* SmAuSb2 (P4/nmm): r2SCAN+rVV10 (remark: metallic, and in good metals electrons carry most of the heat) electronic thermal conductivity by Wiedemann Franz at 300 K (r2SCAN) 26 W/(m K), bulk over shear modulus 2.44, longitudinal sound speed 3.52 km/s, transverse sound speed 1.81 km/s, mean sound speed 2.03 km/s, Debye temperature 208 K, minimum lattice thermal conductivity 0.47 W/(m K)
* Ce₂HfGeN₅ (Cmc2₁, No. 36): r²SCAN net spin moment (with spin-orbit coupling) 0.77 μB per formula unit
* SrFe2(SO3)4 (P2/m): r2SCAN+U magnetic moment 0.00 μB/atom
* Al₅N₂As₃ (R3m, No. 160), at 3 GPa: r²SCAN lattice constant a 3.608 Å, density 3.804 g/cm³, mean distance to the nearest neighbour 2.123 Å, mean distance from the Al site to its first shell of neighbours 2.218 Å